monolayer PdSe2 on As(0001) by r²SCAN+rVV10 → unrelaxed work of separation 0.304 J/m², spacing 3.007 Å, work function of the contact 4.552 eV, change of vacuum level on adding the sheet 0.075 eV
Td-MoTe₂/1L MoSe₂ junction by r²SCAN+rVV10 → unrelaxed work of separation 0.274 J/m², spacing 3.499 Å, work function of the contact 4.721 eV, change of vacuum level on adding the sheet 0.061 eV
NiSi₂(111)/1L GeS junction by r²SCAN+rVV10 (remark: the sheet didn't stay whole) → unrelaxed work of separation 1.29 J/m², spacing 2.26 Å, work function of the contact 4.70 eV, change of vacuum level on adding the sheet -0.210 eV
Ru(101̄0)/1L WSSe (Se side down) junction by r²SCAN+rVV10 → unrelaxed work of separation 1.281 J/m², spacing 2.344 Å, work function of the contact 4.850 eV, change of vacuum level on adding the sheet 0.114 eV
monolayer WS2 on Mg(0001) by r²SCAN+rVV10 → unrelaxed work of separation 0.497 J/m², spacing 2.74 Å, work function of the contact 3.96 eV, change of vacuum level on adding the sheet 0.390 eV
Cr(110)/1L TiS₃ junction by r²SCAN+rVV10 (remark: the sheet didn't stay whole) → unrelaxed work of separation 4.451 J/m², spacing 1.774 Å, work function of the contact 4.978 eV, change of vacuum level on adding the sheet -0.149 eV
NiAl(110)/1L GeSe junction by r²SCAN+rVV10 (remark: the sheet didn't stay whole) → unrelaxed work of separation 1.96 J/m², spacing 2.43 Å, work function of the contact 4.90 eV, change of vacuum level on adding the sheet -0.104 eV
Pt(111)/1L Bi₂Se₃ junction by r²SCAN+rVV10 → unrelaxed work of separation 1.18 J/m², spacing 2.28 Å, work function of the contact 5.86 eV, change of vacuum level on adding the sheet -0.849 eV
Ta(100)/1L BiOCl junction by r²SCAN+rVV10 → unrelaxed work of separation 0.834 J/m², spacing 2.387 Å, work function of the contact 3.738 eV, change of vacuum level on adding the sheet 0.327 eV
Au(110)/1L α-In₂Se₃ (tetrahedral In down) junction by r²SCAN+rVV10 → unrelaxed work of separation 0.634 J/m², spacing 2.492 Å, work function of the contact 4.996 eV, change of vacuum level on adding the sheet 0.660 eV
IrTe₂/1L PdSe₂ junction by r²SCAN+rVV10 → unrelaxed work of separation 0.342 J/m², spacing 3.08 Å, work function of the contact 5.14 eV
In(101)/1L α-In₂Se₃ (tetrahedral In down) junction by r²SCAN+rVV10 → unrelaxed work of separation 0.333 J/m², spacing 3.287 Å, work function of the contact 3.957 eV, change of vacuum level on adding the sheet 1.564 eV